First-principles data

SnCoMg₂ (P6₃/mmc, #194) (-2% uniaxial strain along [11-20]) was studied in r2SCAN, where its lowest optical phonon at the zone centre (negative if imaginary) equals 83.76 cm⁻¹.

Within PET-OMAD-S+D3(BJ) (machine-learned potential), AlInLi₂Se₄ (I4̄, #82) is found to have a lowest optical phonon at the zone centre (negative if imaginary) of 60.45 cm⁻¹.

Within r2SCAN, Au₂ThK₂Te₄ (C2/m, #12) is found to have a lowest optical phonon at the zone centre (negative if imaginary) of 19.45 cm⁻¹.

Within MACE-MPA-0 (machine-learned potential), GaZn₂Ni₆Hf₃ (Immm, #71) is found to have a lowest optical phonon at the zone centre (negative if imaginary) of 35.36 cm⁻¹.

AlRbSi (P6̄m2, #187) was studied in WC, where its lowest optical phonon at the zone centre (negative if imaginary) equals 79.97 cm⁻¹.

TiMgK₂Te₄ (I4̄2m, #121) was studied in PET-OMAD-S (machine-learned potential), where its lowest optical phonon at the zone centre (negative if imaginary) equals 53.68 cm⁻¹.

InSrAs (P3m1, #156) was studied in PBEsol, where its lowest optical phonon at the zone centre (negative if imaginary) equals 104.6 cm⁻¹.

Sr₄Sb₂O (I4mm, #107) (-2% uniaxial strain along [001]) was studied in r2SCAN, where its lowest optical phonon at the zone centre (negative if imaginary) equals 54.88 cm⁻¹, its mean electronic relative permittivity equals 7.190 and its long-wavelength refractive index (mean over directions) equals 2.681.

Within SevenNet-0 (machine-learned potential), HfAgBaNaSe₄ (I4̄, #82) is found to have a lowest optical phonon at the zone centre (negative if imaginary) of 15.76 cm⁻¹.

KB₃S₅ (P1, #1) (+2.4% uniaxial strain along [010], other dimensions held) was studied in PBEsol, where its lowest optical phonon at the zone centre (negative if imaginary) equals 63.01 cm⁻¹.

CdCa₂IBr₅ (Cm, #8) (-1.2% uniaxial strain along [010]) was studied in rVV10, where its lowest optical phonon at the zone centre (negative if imaginary) equals 30.86 cm⁻¹.

Within MACE-MPA-0+D3(BJ) (machine-learned potential), silver bismuth disulfide (P4̄m2, #115) (on the lattice of AgInS2) is found to have a lowest optical phonon at the zone centre (negative if imaginary) of -72.62 cm⁻¹.

InSbSeTe2 (C2/m) was studied in PET-MAD-S 1.6+D3(BJ) (machine-learned potential), where its lowest optical phonon at the zone centre (negative if imaginary) equals 41.51 cm⁻¹.

ZnSbS₃ (C2/m, #12) was studied in PET-MAD-S 1.6+D3(BJ) (machine-learned potential), where its lowest optical phonon at the zone centre (negative if imaginary) equals 33.81 cm⁻¹.

GeIn4STe6 (P-3m1) was studied in rVV10, where its lowest optical phonon at the zone centre (negative if imaginary) equals -123.8 cm⁻¹.

Within PET-MAD-S 1.6 (machine-learned potential), Mg2CuInS4 (I-42m) is found to have a lowest optical phonon at the zone centre (negative if imaginary) of 84.08 cm⁻¹, a mean lattice thermal conductivity at 300 K of 8.030 W/(m K), a lattice thermal conductivity across the c axis at 300 K of 8.647 W/(m K), a lattice thermal conductivity along the c axis at 300 K of 6.798 W/(m K) and a mean lattice thermal conductivity at 300 K with a single isotope of each element of 8.098 W/(m K).

Cs2ScInTe4 (C2) was studied in PBEsol, where its lowest optical phonon at the zone centre (negative if imaginary) equals 24.99 cm⁻¹, its mean electronic relative permittivity equals 5.486 and its long-wavelength refractive index (mean over directions) equals 2.342.

Within r2SCAN, Hg₂ZnCdSTe₃ (Amm2, #38) (-2.4% biaxial strain in the (001) plane) is found to have a lowest optical phonon at the zone centre (negative if imaginary) of 16.51 cm⁻¹.

Within HISS, Pb4MgS5 (R-3m) (at 1 GPa) is found to have a lowest optical phonon at the zone centre (negative if imaginary) of 33.04 cm⁻¹.

Within rVV10, antimony(III) sulfide (P2₁/c, #14) is found to have a lowest optical phonon at the zone centre (negative if imaginary) of 25.55 cm⁻¹.

Within HSE06+D3(BJ), TeSe₂ (C2, #5) is found to have a lowest optical phonon at the zone centre (negative if imaginary) of 117.2 cm⁻¹.

Zn2HfO4 (Imma) was studied in PBEsol, where its lowest optical phonon at the zone centre (negative if imaginary) equals 44.26 cm⁻¹, its mean electronic relative permittivity equals 4.510 and its long-wavelength refractive index (mean over directions) equals 2.124.

LaCaSi₂ (Amm2, #38) was studied in HSE06, where its lowest optical phonon at the zone centre (negative if imaginary) equals 147.5 cm⁻¹.

Within MACE-MPA-0 (machine-learned potential), Cd₃MgS₃Te (Pmn2₁, #31) is found to have a lowest optical phonon at the zone centre (negative if imaginary) of 35.44 cm⁻¹.